First-principles data

compound; space group; method; remark; result
Mg-Pt-Au compound MgPtAu; Cm; r²SCAN; -; volume of the conventional unit cell (12 atoms) 194.5 Å³
Ti2RuO; Cmcm; r²SCAN; -; volume of the conventional unit cell (Z = 40) 1989 Å³
Cu-Au-In compound CuAuIn4; I422; GAM; -; "volume of the conventional unit cell (Z = 2) 268.7 Å³; volume per atom 22.39 Å³"
Rh-Pt compound Rh4Pt5; I4/mmm; r²SCAN; -; "volume of the conventional unit cell 264.4 Å³; number of formula units Z 2"
HfV6P4; P-6m2; MACE-MPA-0 (machine-learned potential); -; "volume of the conventional unit cell 148.3 Å³; number of atoms in the cell 11; volume per atom 13.49 Å³"
Co-In compound Co3In; Pm-3m; GGA-PBEsol; -; "volume of the conventional unit cell 50.21 Å³; number of formula units Z 1; volume per atom 12.55 Å³"
InSbO4; Cmcm; MS-PBEl; -; "volume of the conventional unit cell 363.1 Å³; number of formula units Z 4"
Co4Au5In; P4/mmm; r²SCAN; doubtful: it relaxed to a cell whose proportions differ from the given one's by over 8%; "volume of the conventional unit cell 157.6 Å³; number of formula units Z 1; volume per atom 15.76 Å³"
La16AgIn15O48; P-1; r2SCANh; -; "volume of the conventional unit cell (80 atoms) 1118 Å³; volume per atom 13.97 Å³"
Ba4ZrTiSn2O12; I4/mmm; PET-OMAD-S+D3(BJ) (machine-learned potential); -; "volume of the conventional unit cell 540.9 Å³; number of formula units Z 2"
CaLaGa2; Amm2; r2SCAN+rVV10; -; "volume of the conventional unit cell 215.2 Å³; number of atoms in the cell 8"
Zr-Ti compound ZrTi5; Cmmm; r²SCAN; -; "volume of the conventional unit cell 218.7 Å³; number of formula units Z 2"
Ni-Al compound Ni5Al3; Cmmm; LDA; -; volume of the conventional unit cell (Z = 2) 176.0 Å³
Y-Mg-Ag compound Y4MgAg3; Pmmm; r²SCAN; -; "volume of the conventional unit cell 197.0 Å³; number of atoms in the cell 8"
InAl2P2As; P3m1; PET-MAD-S 1.6 (machine-learned potential); -; "volume of the conventional unit cell 138.0 Å³; number of formula units Z 1"
Sb4N6Se; Pnnm; SevenNet-l3i5 (machine-learned potential); doubtful: it relaxed to a cell whose proportions differ from the given one's by over 8%; volume of the conventional unit cell (22 atoms) 497.0 Å³